Computed values

formula  symmetry  system  theory  remark  result
V5RhPt4  P4/mmm, tetragonal  -  r2SCAN meta-GGA  -  bulk modulus 224 GPa
SrAu5Al  I-4m2, tetragonal  -  r2SCAN meta-GGA  -  colour CIELAB (L*) 85; colour CIELAB (a*) -4; colour CIELAB (b*) 8; colour CIELAB (C*) 9
BaGd2Te4  Pnma, orthorhombic  temp. 600 K  r2SCAN+rVV10  -  lattice thermal conductivity (a) 0.54 W/(m K); lattice thermal conductivity (b) 1.2 W/(m K); lattice thermal conductivity (c) 0.68 W/(m K)
CaScAs  P4/nmm, tetragonal  -  r2SCAN meta-GGA  -  energy of formation -1.1 eV per atom
PdP3O9  P-1, triclinic  temp. 300 K  r2SCAN meta-GGA  -  frequency below which heat is carried in 100 nm grains (50%) 71 cm-1; frequency below which heat is carried in 100 nm grains (90%) 260 cm-1
CaLu2O4  Cmcm, orthorhombic  electrons as charge carriers  HSE06 + SOC  -  Seebeck coefficient at 900 K (doping 1e+18 per cm³) -602 μV/K; Seebeck coefficient at 900 K (doping 1e+19 per cm³) -404 μV/K; Seebeck coefficient at 900 K (doping 1e+20 per cm³) -214 μV/K; Seebeck coefficient at 900 K (doping 1e+21 per cm³) -68 μV/K
C7H6AuCl3N2  Cc, monoclinic  -  r2SCAN+rVV10  -  mean electron mass 3.40 electron masses
Pm-3m YPt3(100) on Pnma SrZrO3(010)  -  -  r2SCAN+rVV10 with HSE06 band edges  this method failed a lab check: a barrier's change between two metals on one substrate  electron barrier 1.47 eV; hole barrier 3.83 eV
MgCdSTe  R3m, rhombohedral  (11-20) surface plane, film thickness 4.3 Å  DFT (PBEsol)  -  surface ionization energy 5.9 eV
SrCu2SiS4  I-42m, tetragonal  under biaxial strain of +1.2% in the (001) plane  r2SCAN+D3(BJ)-ATM  -  lowest optical phonon at the zone centre (negative if imaginary) 51.67 cm⁻¹; mean electronic relative permittivity 6.414; long-wavelength refractive index (mean over directions) 2.533
GaB2As3  I-4m2, tetragonal  -  DFT (PBEsol)  -  lowest optical phonon at the zone centre (negative if imaginary) 93.56 cm⁻¹; mean lattice thermal conductivity at 300 K 57.23 W/(m K); lattice thermal conductivity across the c axis at 300 K 68.20 W/(m K); mean lattice thermal conductivity at 300 K with a single isotope of each element 59.96 W/(m K)
C14H10N2O  P21, monoclinic  -  r2SCAN+rVV10  -  distance to the next valence band 0.00 eV